First-principles data

monoclinic AgBO2 (silver metaborate) [C2/m]; r2SCAN; lattice constant a: 10.09 Å; lattice parameter b: 4.033 Å; cell parameter along the c axis: 5.127 Å
monoclinic SeSnTeTl2 [P21/m]; r2SCAN+rVV10; closest Sn–Se contact distance: 2.67 Å; closest Sn–Te contact distance: 2.96 Å; closest Tl–Se contact distance: 3.01 Å
LiCd2InSe2S2 [Fmm2]; PBEsol; volume: 25 A^3/atom
AlB2-type hafnium diboride [P6/mmm], uniaxially strained by +2% along [1-100]; HSE06; density of states N(E) averaged over approximately E_F ± 0.2 eV: 0.084 states/eV per atom
tetragonal BaIn3Sr2 [P4/mmm]; r2SCAN; orbital-resolved DOS at E_F for Ba 5d (eV⁻¹ per Ba atom): 0.48; orbital-resolved DOS at E_F for Sr 4d (eV⁻¹ per Sr atom): 0.40; orbital-resolved DOS at E_F for In 5s (eV⁻¹ per In atom): 0.043; orbital-resolved DOS at E_F for In 5p (eV⁻¹ per In atom): 0.68
monoclinic SSeSi [C2/m], Al at the Si position; r2SCAN+rVV10 with HSE06 band edges (remark: further charges may be stable); number of unpaired electrons in the 0 charge state: 1; number of unpaired electrons in the -1 charge state: 0.00
ZrGa2 on H-terminated diamond(110); r2SCAN; interfacial energy: 0.51 J m-2
triclinic CsFeI4Rb [P-1]; r2SCAN+U+rVV10; ⟨μ_spin(Fe)⟩ including induced moments: 4 μB
trigonal Ca2P2Sr(10-12) [P-3m1]; r2SCAN; surface energy per unit area: 0.7 J m-2
Ag2InGaTe4 [I-4], electrons; r2SCAN + SOC (remark: The undoped crystal's own electrons and holes change the coefficient by 10 μV/K or more up to 10¹⁸ per cm³ at 900 K, and the second set's often at heavier doping and lower temperature too. Those values hang on the gap, and on giving electrons and holes the same relaxation time. r2SCAN usually makes a gap too narrow. HSE06 gives these bands a gap of 0.93 eV); Seebeck coefficient at 900 K and a carrier concentration of 1e+18 cm⁻³: -274 uV/K; Seebeck coefficient at 900 K and a carrier concentration of 1e+19 cm⁻³: -163 uV/K; Seebeck coefficient at 900 K and a carrier concentration of 1e+20 cm⁻³: -105 uV/K
orthorhombic Al4BaO7 [Pmn21], K at the Ba position; r2SCAN with HSE06 band edges (remark: further charges may be stable); zero-phonon energy for electron capture at a centre of charge 0: 4.34 eV; reorganization energy for electron capture by the q = 0 defect: 1.40 eV; mean energy of the phonons coupled to electron capture by a center of charge 0: 72 meV; classical barrier height E_b for radiationless electron capture at defect charge 0: 1.55 eV; PL peak position for radiative electron capture by the 0 charge state: 2.94 eV; emission linewidth at room temperature for electron capture by the 0 charge state: 0.79 eV
Sc4GaN5 [I4/m], on the lattice of Sc4InN5; HISS+SOC; calculated E_g^dir: 3.005 eV
orthorhombic AgBr3Hg [Cmc21]; r2SCAN+rVV10; heat of formation: -0.5 eV atom⁻¹
ZrTiAg4 [P4/mmm]; r2SCAN; modulus of the titanium nuclear quadrupole coupling e²Qq/h: 16.6 MHz; highest NQR transition frequency for Ti: 3.56 MHz
orthorhombic Cd3Co2FeRh3Sc3 [Imm2]; PBEsol; net magnetization: 0.2 μ_B/atom
ZnS [P3m1], (10-10) surface, ending in Zn3S3 over Zn3S3, from the bulk band edges; HSE06; surface EA: 3.6 eV [observed: ZnS (cubic, F-43m): surface electron affinity 3.9 eV (298 K)]